Task: estimate the r2SCAN result for Sc2BC2 (I4/mmm).
Answer: magnetic moment 0.00 μB/formula unit

Task: estimate the r2SCAN result for Al2CdAg3 (P3m1).
Answer: magnetic moment 0.00 μB/formula unit

Task: estimate the r2SCAN result for strontium peroxide (Pa-3).
Answer: net moment 0.00 μB/formula unit

Task: estimate the r2SCAN+U result for Mn3Sr5O12 (R-3).
Answer: net moment 7.0 μB/formula unit

Task: estimate the PBEsol result for VCrCN (Cm) (remark: not the ground state).
Answer: net moment 0.00 μB/formula unit

Q: What does r2SCAN+rVV10 give for RbKTe (P4/nmm)?
A: The total magnetic moment per formula unit is 0.00 μB.

Task: estimate the PBEsol result for Ti3Se4 (C2/m).
Answer: total magnetic moment per formula unit 0.21 μ_B

Q: What does HSE06 give for Mo2WGaLiO8 (Cmc21)?
A: The total spin moment per formula unit is 0.00 μB.

Q: What does r2SCAN give for MgSi3S2 (R-3m)?
A: The total spin moment per formula unit is 0.00 μB.

Task: estimate the r2SCAN result for HfGa2Te4 (P63/mmc).
Answer: total magnetic moment per formula unit 0.00 μ_B

Q: What does r2SCAN+rVV10 give for Sc2AsTe (P63/mmc)?
A: The total magnetic moment is 0.00 μB/formula unit.

Task: estimate the r2SCAN result for Ga4As3N (P-43m).
Answer: total spin moment 0.00 μB per formula unit

Task: estimate the r2SCAN result for NbCa4Li3Si4 (P-43m).
Answer: net moment per formula unit 0.00 μB

Task: estimate the r2SCAN result for In4CdPtTb (P4/mmm) (remark: 4f moments left out).
Answer: net moment 0.00 μB/formula unit

Q: What does r2SCAN give for Au2CoSn (F-43m) (remark: another spin order may be lower)?
A: The magnetic moment is 1.95 μB per formula unit.

Q: What does r2SCAN give for Nb2SrO5 (P2/m)?
A: The total spin moment is 0.00 μB per formula unit.

Q: What does vdW-DF-C09 give for CoFeLa (Imma)?
A: The total magnetic moment is 2.67 μB/formula unit.

Q: What does r2SCAN give for VNbTaO6 (Cm) (remark: another spin order may be lower)?
A: The total spin moment per formula unit is 3.00 μB.

Q: What does PBE give for MnNiP (P-62m)?
A: The magnetic moment is 0.00 μB per formula unit.

Q: What does r2SCAN give for U2SeS (R-3m)?
A: The total spin moment is 0.00 μB per formula unit.

Task: estimate the r2SCAN result for LaSc3O6 (P21/c).
Answer: magnetic moment per formula unit 0.00 μB

Q: What does r2SCAN give for Ga3PtAc (I4mm)?
A: The magnetic moment per formula unit is 0.00 μB.

Q: What does PBEsol give for CrMn7 (I4/mmm) (remark: another spin order may be lower)?
A: The total magnetic moment is 5.53 μB per formula unit.

Q: What does r2SCAN give for Fe4CoTe4 (I4) (remark: the magnetic order is undecided)?
A: The net moment per formula unit is 0.00 μB.

Task: estimate the r2SCAN+rVV10 result for CdRuSc2 (Fm-3m).
Answer: total spin moment 0.00 μB per formula unit

Task: estimate the vdW-DF-C09 result for PdMn2Cr (Fm-3m) (remark: doubtful).
Answer: total spin moment 4.55 μB/formula unit

Task: estimate the HSE06 result for NiEr2BaO5 (Immm) (remark: other calculations of this phase find no net moment).
Answer: net moment 8.00 μB/formula unit

Q: What does r2SCAN give for IrFe8 (I4/mmm)?
A: The total spin moment is 22.53 μB per formula unit.

Task: estimate the r2SCAN+rVV10 result for SbAsTe2S (P3m1).
Answer: total spin moment 0.00 μB/formula unit

Task: estimate the r2SCAN+D4 result for NeP2 (P63/mmc).
Answer: net moment 0.00 μB/formula unit

Task: estimate the PBEsol result for KRbO (F-43m).
Answer: magnetic moment per formula unit 0.00 μB

Task: estimate the r2SCAN result for GaSr3O2 (Pmmn).
Answer: magnetic moment per formula unit 0.00 μB